Simulation summary

At the r2SCAN level, Ba2ZrTiO6 [No. 225] shows a hole Fröhlich coupling constant of 3.3 and a Fröhlich α for electrons of 2.3.
According to r2SCAN, InSiTe3 [No. 162] has a hole Fröhlich coupling constant of 0.58 and a Fröhlich α for electrons of 0.48.